Simulation summary

* ordered Cd₀.₂₅Hg₀.₇₅S (Pc, no. 7): Stillinger-Weber (force field) volume of the conventional unit cell (16 atoms) 400.9 Å³